When SrHf2CoP4 (space group R3m) is calculated with DFT-r2SCAN, the M$_{tot}$ is 0.00 μB per formula unit.

When La3YO6 (space group Ia-3) is calculated with DFT-HSE06, the M$_{tot}$ is 0.00 μB per formula unit.

We ran DFT-r2SCAN on Ti$_{4}$MoCo$_{3}$ (space group P4/mmm, #123) and found that its M$_{tot}$ is 1.34 μB per formula unit.

We ran DFT-r2SCAN on LiGaRh4O8 (space group F-43m) (remark: the magnetic order is undecided) and found that its M$_{tot}$ is 0.00 μB per formula unit.

When MnPt$_{5}$ (space group Cmmm, #65) is calculated with HSE03, the M$_{tot}$ is 5.77 μB per formula unit.

When Sr$_{2}$FeIrO$_{6}$ (space group P4/mmm, #123) is calculated with DFT-r2SCAN, the M$_{tot}$ is 6.29 μB per formula unit.

When lithium magnesium orthosilicate (Li$_{2}$MgSiO$_{4}$) (space group P2$_{1}$/c, #14) is calculated with DFT-r2SCAN, the M$_{tot}$ is 0.00 μB per formula unit.

When GaHfF$_{7}$ (space group P2$_{1}$/c, #14) is calculated with r²SCAN+rVV10, the M$_{tot}$ is 0.00 μB per formula unit.

When Sr$_{3}$Co$_{2}$O$_{5}$ (space group C2/m, #12) is calculated with r²SCAN+U, the M$_{tot}$ is 0.00 μB per formula unit.

We ran r²SCAN+D3(BJ) on VSnNbS$_{6}$ (space group Cm, #8) (remark: another spin order may be lower) and found that its M$_{tot}$ is 2.00 μB per formula unit.

When Sb$_{2}$O$_{2}$Se (space group I4/mmm, #139) is calculated with DFT-r2SCAN, the M$_{tot}$ is 0.00 μB per formula unit.

When sinoite (disilicon dinitride oxide) is calculated with DFT-PBEsol, the M$_{tot}$ is 0.00 μB per formula unit.

When Mn$_{2}$Co$_{3}$Ga (space group Cmmm, #65) is calculated with optPBE-vdW (remark: other calculations of this phase find no net moment), the M$_{tot}$ is 8.07 μB per formula unit.

When AuMnO$_{2}$ (space group C2/m, #12) is calculated with SCAN (remark: not the ground state), the M$_{tot}$ is 4.0 μB per formula unit.

We ran r²SCAN+rVV10 on YBr$_{4}$O$_{2}$(ClO$_{2}$) (space group P$\bar{1}$, #2) and found that its M$_{tot}$ is 0.00 μB per formula unit.

We ran r²SCANh on Lu$_{6}$In$_{5}$AlO$_{18}$ (space group Cm, #8) and found that its M$_{tot}$ is 0.00 μB per formula unit.

We ran DFT-r2SCAN on SmCoSb2 (space group P4/nmm) (remark: another spin order may be lower) and found that its M$_{tot}$ is 6.92 μB per formula unit.

We ran r²SCAN+rVV10 on NaAsH$_{2}$ (space group C2, #5) and found that its M$_{tot}$ is 0.00 μB per formula unit.

When RbTlRuF$_{6}$ (space group F$\bar{4}$3m, #216) is calculated with SOGGA11 (remark: another spin order may be lower), the M$_{tot}$ is 2.00 μB per formula unit.

When Ba$_{2}$LaAg$_{2}$ (space group C2/m, #12) is calculated with DFT-r2SCAN, the M$_{tot}$ is 0.00 μB per formula unit.

When MoCr2C2 (space group Pnma) is calculated with DFT-PBE, the M$_{tot}$ is 0.00 μB per formula unit.

We ran DFT-r2SCAN on V3Co (space group Fm-3m) and found that its M$_{tot}$ is 0.81 μB per formula unit.

When AgZnFeF6 (space group No. 150) is calculated with PBE+U (remark: another spin order may be lower), the M$_{tot}$ is 1.67 μB per formula unit.

We ran DFT-PBE on YMn4Si4 (space group No. 86) (remark: another spin order may be lower) and found that its M$_{tot}$ is 0.98 μB per formula unit.

When Y$_{3}$In$_{5}$ (space group Cmcm, #63) is calculated with DFT-r2SCAN, the M$_{tot}$ is 0.00 μB per formula unit.

We ran DFT (LDA) on NpGe3 (space group P4/mmm) and found that its M$_{tot}$ is 0.00 μB per formula unit.

We ran DFT-r2SCAN on lithium metastannate (Li$_{2}$SnO$_{3}$) (space group Immm, #71) and found that its M$_{tot}$ is 0.00 μB per formula unit.

We ran mBJ on TiYSc$_{2}$O$_{6}$ (space group R32, #155) (remark: another spin order may be lower) and found that its M$_{tot}$ is 1.0 μB per formula unit.

When Hf$_{4}$GaN$_{2}$ (space group P6$_{3}$/mmc, #194) is calculated with DFT-r2SCAN (remark: the magnetic order is undecided), the M$_{tot}$ is 0.52 μB per formula unit.

When MgMnSi (space group P4/nmm) is calculated with HSEsol (remark: not the ground state), the M$_{tot}$ is 3.38 μB per formula unit.

We ran DFT-r2SCAN on YRuGa$_{2}$ (space group Pnma, #62) and found that its M$_{tot}$ is 0.00 μB per formula unit.

We ran DFT-r2SCAN on CrHfCN (space group Fdd2, #43) (remark: another spin order may be lower) and found that its M$_{tot}$ is 2.71 μB per formula unit.